First-principles data

Within PET-OMat-S (machine-learned potential), GaBN2 (P3m1, trigonal) is found to have a conventional cell volume (Z = 1) of 35.22 Å³.